Ge2Si (Cmc2_1), (110) surface plane, 11.8 Å film with H-terminated surfaces
functional: MACE-MPA-0 (machine-learned potential)
excess energy per unit surface area vs. the bulk and free H2 molecules: 0.234 J m-2